compound	symmetry	system	theory	remark	result	measured
CaFe2S4	I4/m	-	MS-PBEl	doubtful	electron effective mass 2.13 m0	-
Br4ClIY2	Cm, No. 8	-	MACE-MPA-0+D3(BJ) (machine-learned potential)	-	frequency of the lowest Γ-point optical mode (negative values denote imaginary frequencies) 40.14 cm^-1	-
non-crystalline Al2HfO5	-	point defect Cr(Al), site average	DFT-r2SCAN	the same calculation in HSE06 failed its lab check; a learned potential made the glass	charge-state transition level (2+/3+) referenced to the VBM 0.11 eV; charge-state transition level (1+/2+) referenced to the VBM 0.54 eV; charge-state transition level (0/1+) referenced to the VBM 1.62 eV; charge-state transition level (1-/0) referenced to the VBM 3.35 eV	-
AgO8P2Sb	P-3, No. 147	holes	r2SCAN with spin–orbit coupling	-	Seebeck coefficient (1e+18 cm⁻³ doping, 600 K) 765 uV/K; Seebeck coefficient (1e+19 cm⁻³ doping, 600 K) 566 uV/K; Seebeck coefficient (1e+20 cm⁻³ doping, 600 K) 369 uV/K; Seebeck coefficient (1e+21 cm⁻³ doping, 600 K) 184 uV/K	-
Ca5N2Sn3Sr2	Cmmm, No. 65	-	DFT-r2SCAN	-	Vzz(Sr) -16.8 ×10²¹ V/m²; η of the EFG at Sr 0.01; absolute value of eQV_zz/h at the strontium nucleus 124 MHz; highest-frequency Sr NQR line 20.6 MHz; Vzz(N) 1.38 ×10²¹ V/m²; η of the EFG at N 0.47	-
Mg3Sr2Zn6	Cmmm, No. 65	-	DFT-r2SCAN	-	partial DOS of Sr 4d states at EF per eV and Sr atom 0.86; partial DOS of Zn 3d states at EF per eV and Zn atom 0.006	-
AuGaS2	Cc, No. 9	-	DFT-r2SCAN	-	VB1–VB2 splitting 1.16 eV	-
Ba4SbAsO	I4mm	-	DFT-r2SCAN	-	bulk modulus B0 37 GPa	-
Sb substituting for Si at the MoSi2(110)/Si(001) interface	-	1.12·10¹⁴ at./cm²	DFT-r2SCAN	the reference site may not be converged; an idealized interface; this method failed its lab check	ΔE_seg (bulk Si → interface) -0.94 eV; interfacial segregation energy relative to bulk MoSi2 -2.17 eV; ΔE for impurity transfer (bulk Si → bulk MoSi2) 1.24 eV	-
calcium metaplumbate (CaPbO3)	Pnma, No. 62	-	r2SCAN shifted to the HSE06 gap	-	refractive index extrapolated to infinite wavelength 2.27; electronic dielectric constant 5.17; n(589 nm) 2.62; optical birefringence (λ → ∞) 0.011; optical birefringence at 589 nm 0.237; direct absorption edge (α = 1 μm⁻¹) 2.10 eV	-
barium magnesium niobium oxide (Ba3MgNb2O9)	P-3m1, No. 164	point defect N(O), Wyck. 3e, frac. coords [0.5, 0, 0]	DFT-HSE06	-	charge-state transition level (2+/3+) referenced to the VBM 0.27 eV; charge-state transition level (2+/3+) under the CBM 4.00 eV; charge-state transition level (1-/0) referenced to the VBM 1.72 eV; charge-state transition level (1-/0) under the CBM 2.55 eV	-
FeNi4 (110)	I4/m, No. 87	top layer Ni, then Ni and Fe	DFT-r2SCAN	-	work function Φ 4.3 eV	FeNi4 (Fm-3m): work function 5 eV
F2OPd2	I41/amd, No. 141	-	r2SCAN with spin–orbit coupling	The undoped crystal's own electrons and holes change the coefficient by 10 μV/K or more up to 10¹⁹ per cm³ at 900 K, and the second set's often at heavier doping and lower temperature too. Those values, of which some even have their sign reversed, hang on the gap, and on giving electrons and holes the same relaxation time. r2SCAN usually makes a gap too narrow. HSE06 gives these bands a gap of 2.87 eV; The holes are so heavy that they may hop rather than move in bands, which the calculation assumes	undoped Seebeck coefficient α at 600 K (scattering rate ∝ DOS) -982 uV/K; undoped Seebeck coefficient α at 900 K (scattering rate ∝ DOS) -693 uV/K	-
Zr3TiO8	I-42m	Ca on Zr's site	the study of a defect (r2SCAN, along one configuration coordinate)	-	full width at half-maximum (FWHM) of the defect-related PL band at 300 K 0.73 eV; defect electron-phonon coupling strength (Huang-Rhys S) 28.4	-
antifluorite disodium selenide	Fm-3m, No. 225	point defect F(Se), at the chemical potential limit most favorable to the defect	r2SCAN+rVV10 with HSE06 band edges	-	energy of formation for net charge +1 with the electron chemical potential at the VBM -1.17 eV; energy of formation for net charge 0 with the electron chemical potential at the VBM 1.34 eV; energy of formation for net charge -1 with the electron chemical potential at the VBM 4.61 eV	-
Sr2AsH	P21/c	-	r2SCAN+rVV10	-	absolute value of eQV_zz/h at the hydrogen nucleus 0.0067 MHz; highest-frequency H NQR line 0.0065 MHz	-
BaN6Ti5	P4/nmm, No. 129	-	r2SCAN, for the best-conducting or the mean polarisation	above a zero of ε1 at 2.09 eV that is too damped to count	Epl of the lowest plasmon mode (best-conducting or average polarization) 12.47 eV	-
Hf2NiS4	Fd-3m, No. 227	-	DFT-r2SCAN	-	reflectance trough wavelength 500 nm; reflectivity at the bottom of the spectral dip 23 %	-
N3ScW	P21/m, No. 11	-	DFT-r2SCAN	-	minimum W–N interatomic distance 1.84 Å; minimum Sc–N interatomic distance 2.21 Å	-
potassium monophosphide (KP)	P212121, No. 19	mobile electrons	HSE06 with spin–orbit coupling	-	Seebeck coefficient (1e+18 cm⁻³ doping, 300 K) -475 uV/K; Seebeck coefficient (1e+19 cm⁻³ doping, 300 K) -280 uV/K; Seebeck coefficient (1e+20 cm⁻³ doping, 300 K) -110 uV/K; Seebeck coefficient (1e+21 cm⁻³ doping, 300 K) -33 uV/K	-
manganese monogermanide (MnGe)	P63/mmc, No. 194	-	r2SCAN+DMFT at 600 K with a fixed double counting	-	smaller of the magnetic-ion shares of the valence and conduction band edge states in DMFT, taken as 0 when no gap exists or a wide band sets it 0.00 %; site-averaged persistent magnetic moment μ_Mn in DMFT 2.86 μ_B	-
V3Fe2Pt	P3m1	-	OFR2	doubtful	computed E_gap 0.0 eV	-
GeO4Th3	P4/mmm, No. 123	-	DFT-PBEsol	-	volume per atom 17 Å^3/atom	-
perovskite NdScO3(001) on a cubic BAs(110) substrate	-	-	r2SCAN+rVV10	-	work of interfacial separation 2.07 J m-2; shortest interatomic distance across the interface 1.43 Å; interface dipole (ID) -2.83 eV	-